{"formula": "rhombohedral ScInAl2O6", "sg": "R3, no. 146", "xc": "PBEsol", "volume of the conventional unit cell (hexagonal axes, Z = 3) [Å³]": 299.7, "volume per atom [Å³]": 9.990}
{"formula": "cubic VRu3", "sg": "Pm-3m, no. 221", "xc": "PBEsol", "volume of the conventional unit cell [Å³]": 53.05, "number of formula units Z": 1}